First-principles data

* Rb<sub>2</sub>O (rubidium(I) oxide), thin film exposing the (10-10) face, about 14 Å thick, with K for the outermost Rb: r2SCAN calculated lowest direct band-gap energy E<sub>dir</sub> 0.405 eV
* RbCdSbF6 (P312): r²SCANh calculated lowest direct band-gap energy E<sub>dir</sub> 5.053 eV